Calculated properties

Crystal & Symmetry & Functional & Result \\
\hline
trigonal chromium thiochloride & P3m1, No. 156 & r2SCAN+rVV10 & volume of the unit cell 59.10 Å³; number of formula units Z 1 \\
rhombohedral GeBrCl & R3m, No. 160 & r2SCAN & cell volume (hexagonal axes, 9 atoms) 259.6 Å³ \\
orthorhombic Ba₄Zn₂AgAl & Pmm2, No. 25 & PET-OMat-S (machine-learned potential) & unit cell volume (Z = 1) 293.6 Å³ \\
tetragonal Bi₃S₃O₂ & I4/mmm, No. 139 & rVV10 & unit cell volume 690.4 Å³; number of formula units Z 4 \\
orthorhombic carbon bisulfide & Ima2, No. 46 & PBEsol & unit cell volume 456.3 Å³; number of atoms in the cell 24 \\
hexagonal Zr₂TaB₆ & P6/mmm, No. 191 & PBE & cell volume (Z = 1) 88.92 Å³ \\
Sc3C2 & R-3c & r2SCAN+SOC & cell volume V (hexagonal axes) 457.2 Å³; number of atoms in the cell 30 \\
tetragonal K₃CdH₅ & I4/mcm, No. 140 & r2SCAN & volume of the unit cell 673.1 Å³; number of atoms in the cell 36 \\
MgPtIn & F-43m & r2SCAN & unit-cell volume 251.9 Å³; number of atoms in the cell 12; volume per atom 20.99 Å³ \\
orthorhombic Ca₂Al₃ & Fdd2, No. 43 & r2SCAN & conventional cell volume 978.5 Å³; number of atoms in the cell 40 \\
cubic CaAgBi & F4̄3m, No. 216 & r2SCAN-L & unit cell volume 335.7 Å³; number of formula units Z 4 \\
W2TiIrO8 & Cmm2 & PBEsol & unit cell volume (Z = 2) 261.0 Å³ \\
(SF3)(BF4) & Pnma & HSE06+D3 & conventional cell volume 490.7 Å³; number of atoms in the cell 36 \\
hexagonal indium monoarsenide & P6₃/mmc, No. 194 & PET-OMat-S (machine-learned potential) & unit cell volume (Z = 2) 96.49 Å³ \\
B2 CoFe & Pm-3m & rSCAN & cell volume V (2 atoms) 22.68 Å³ \\
trigonal PtAuSn₂ & P3̄m1, No. 164 & r2SCAN & cell volume 85.96 Å³; number of atoms in the cell 4 \\